Simulation summary

LiMgRhF6 in P42nm by r2SCAN -> total spin moment 0.00 μB per formula unit
strontium lanthanum antimonide Sr₃LaSb₃ in No. 161 by r2SCAN -> net magnetic moment per formula unit 0.00 μB
K2NiF4-type Sr₂MoO₄ by r2SCAN -> net magnetic moment per formula unit 0.00 μB
copper vanadium oxide CuVO₄ in No. 15 by r2SCANh -> net magnetic moment 0.00 μB/formula unit
V-Fe-Rh compound VFe₂Rh₅ in No. 55 by r2SCAN -> total spin moment 9.01 μB per formula unit
potassium rhenium iodide K₂ReI₆ in No. 225 by AM05 (remark: other calculations of this phase find no net moment) -> magnetic moment 3.00 μB per formula unit
NdInO₃ perovskite by r2SCAN (remark: 4f moments left out) -> total spin moment 0.00 μB per formula unit
Pa-Pt compound PaPt₃ in No. 194 by r2SCAN -> total magnetic moment 0.00 μB/formula unit